Computed values

Within PET-MAD-S 1.6 (machine-learned potential), In2AlGaTe4 (I-42m) is found to have a cell volume V of 499.0 Å³, a number of formula units Z of 2 and a volume per atom of 31.19 Å³.
Within GGA-PBEsol, B1 CsI is found to have a unit cell volume of 447.3 Å³ and a number of atoms in the cell of 8.